Simulation summary

formula; space group; method; result
Ca2LaNbO6; R3; DFT-r2SCAN; "modulus of the niobium nuclear quadrupole coupling e²Qq/h 23.3 MHz; highest-frequency Nb NQR line 3.89 MHz"
RbBi(SO4)2; R-3; DFT-r2SCAN; "modulus of the bismuth nuclear quadrupole coupling e²Qq/h 30.3 MHz; highest-frequency Bi NQR line 5.05 MHz; Vzz at the S nucleus -3.20 ×10²¹ V/m²; asymmetry parameter of the electric field gradient at S 0.00; modulus of the sulfur nuclear quadrupole coupling e²Qq/h 5.37 MHz; highest-frequency S NQR line 2.68 MHz"
Sr2GdO4; Pbam; DFT-r2SCAN; "modulus of the gadolinium nuclear quadrupole coupling e²Qq/h 479 MHz; highest-frequency Gd NQR line 263 MHz"
LiCe2HfS5; Cmc21; DFT-r2SCAN; "modulus of the hafnium nuclear quadrupole coupling e²Qq/h 1147 MHz; highest-frequency Hf NQR line 246 MHz"
InCr2V2Te8; Imm2; r2SCAN+rVV10; "modulus of the chromium nuclear quadrupole coupling e²Qq/h 4.33 MHz; highest-frequency Cr NQR line 2.22 MHz; Vzz at the V nucleus 1.50 ×10²¹ V/m²; asymmetry parameter of the electric field gradient at V 0.21; modulus of the vanadium nuclear quadrupole coupling e²Qq/h 1.88 MHz; highest-frequency V NQR line 0.402 MHz"
RbInHfF6; P-31c; DFT-r2SCAN; "modulus of the indium nuclear quadrupole coupling e²Qq/h 65.2 MHz; highest-frequency In NQR line 10.9 MHz; Vzz at the Hf nucleus 6.36 ×10²¹ V/m²; asymmetry parameter of the electric field gradient at Hf 0.00; modulus of the hafnium nuclear quadrupole coupling e²Qq/h 518 MHz; highest-frequency Hf NQR line 111 MHz"
Sr2Cu4Zn3Ga; P-4m2; DFT-r2SCAN; "modulus of the gallium nuclear quadrupole coupling e²Qq/h 1.78 MHz; highest-frequency Ga NQR line 0.892 MHz"
Rb2MgSe2; Ibam; r2SCAN+rVV10; "modulus of the magnesium nuclear quadrupole coupling e²Qq/h 2.88 MHz; highest-frequency Mg NQR line 0.864 MHz; Vzz at the Se nucleus -4.74 ×10²¹ V/m²; asymmetry parameter of the electric field gradient at Se 0.17"
SrCu2P4; I4/mmm; DFT-r2SCAN; "modulus of the copper nuclear quadrupole coupling e²Qq/h 8.33 MHz; highest-frequency Cu NQR line 4.17 MHz; Vzz at the P nucleus 8.25 ×10²¹ V/m²; asymmetry parameter of the electric field gradient at P 0.96"
GdBrF2; R-3m; r2SCAN+rVV10; "modulus of the bromine nuclear quadrupole coupling e²Qq/h 12.7 MHz; highest-frequency Br NQR line 6.35 MHz"
Ba2Zn4GeSi3; P-4m2; DFT-r2SCAN; "modulus of the germanium nuclear quadrupole coupling e²Qq/h 75.7 MHz; highest-frequency Ge NQR line 12.6 MHz"
NaLi2TiF8; P2/m; DFT-r2SCAN; "modulus of the lithium nuclear quadrupole coupling e²Qq/h 0.056 MHz; highest-frequency Li NQR line 0.028 MHz; Vzz at the Ti nucleus -1.03 ×10²¹ V/m²; asymmetry parameter of the electric field gradient at Ti 0.49; modulus of the titanium nuclear quadrupole coupling e²Qq/h 6.14 MHz; highest-frequency Ti NQR line 1.28 MHz"